| Compound | Space group | System | Theory | Remark | Result |
|---|---|---|---|---|---|
| tetragonal Cr2YSi2 | I4/mmm | - | r2SCAN | - | volume 17.0 Å3/atom |
| fcc Rh(100) contact to cubic SrO(100), lattice match 2 | - | - | r²SCAN+rVV10 with HSE06 band edges | this method failed a lab check: a barrier's change between two metals on one substrate | n-SBH 2.44 eV; p-SBH 2.33 eV |
| tetragonal AlCuTe2 | I-42d | - | r²SCAN+rVV10 and r²SCAN | - | average high-frequency dielectric constant ε_∞ 8.59 |
| tetragonal SnCdN2 | I4_1/amd | - | PBEsol | - | N(E) within ~0.2 eV of E_F 0.070 states/eV per atom; G_H 73.30 GPa; polycrystalline Young's modulus (Hill) 189.4 GPa; elastic modulus C11 249.1 GPa; elastic modulus C12 142.9 GPa; elastic modulus C13 108.8 GPa |
| cubic Sn2Ag3Ge3P6 | I-43m | - | HSE06 | - | calculated minimum direct band gap 0.53 eV |
| UHSe2 | R3m | - | r²SCAN+rVV10 | - | energy above the convex hull 89 meV per atom; cohesive energy of the solid 4.49 eV/atom; crystal density 7.95 g/cc; energy of formation including the spin-orbit interaction -1.087 eV/atom |
| monoclinic Pd2Ni2Zr2HfAs4 | Pm | - | r2SCAN | - | worst-axis resistivity scaling figure of merit ρ_0 × λ 222 ×10⁻¹⁶ Ω m² |
| triclinic C12H14N2O3S3 | P-1 | - | r²SCAN+rVV10 | - | average Bader volume of C 8.6 Å³; average Bader volume of H 6.3 Å³; average Bader volume of O 17.3 Å³; average Bader volume of N 15.1 Å³; average Bader volume of S 18.3 Å³ |
| trigonal Li2TeF6 | P-31m | - | SevenNet-l3i5+D3(BJ) (machine-learned potential) | - | lowest Γ-point phonon frequency excluding acoustic modes (imaginary reported as negative) 77.17 1/cm |
| monoclinic AsP | C2/m | Si-for-P substitution (SiP), in the growth regime where the defect forms most readily | r²SCAN+rVV10 with HSE06 band edges | further charges may be stable | defect formation energy E^f for a mid-gap Fermi level 0.80 eV |
| HfPdSi | P21/m | - | r2SCAN | - | worst-axis resistivity scaling figure of merit ρ_0 × λ 66.2 ×10⁻¹⁶ Ω m² |
| BaRhF6 | Fm-3m | - | r2SCAN | - | largest on-site spin moment (sphere-integrated) 0.59 μB |
| monoclinic Ni2La3Ca2 | C2/m | - | r2SCAN | - | Drude plasma frequency 2.15 eV; root-mean-square Fermi velocity 3.21 ×10⁵ m/s; ρλ 37.0 ×10⁻¹⁶ Ω m²; lowest plasma frequency ω_p 1.66 eV; max. plasma freq. 2.74 eV; product of resistivity and electron mean free path along the most favourable axis 25.1 ×10⁻¹⁶ Ω m² |
| monoclinic Ni2Sr2CP2 | C2/m | - | r2SCAN | - | N(E) within ~0.2 eV of E_F 0.420 states/eV per atom |
| inverse spinel Ga2NiO4 | P4_122 | calculated at 600 K | r²SCAN+U | - | median free path ℓ of the phonons that carry heat 120 nm; median phonon group velocity (heat-carrying modes) 4.1 km s⁻¹; τ_median of heat-conducting phonons 21 ps |
| trigonal Cd2RbF6 | P-31m | - | r2SCAN | - | Drude plasma frequency 0.36 eV; root-mean-square Fermi velocity 0.47 ×10⁵ m/s; ρλ 196 ×10⁻¹⁶ Ω m²; lowest plasma frequency ω_p 0.09 eV; max. plasma freq. 0.44 eV; product of resistivity and electron mean free path along the most favourable axis 135 ×10⁻¹⁶ Ω m² |